Computed values

When Ag2MgTe2 (P-3m1) is calculated with r²SCAN+rVV10, the V/N is 24.8 Å3/atom.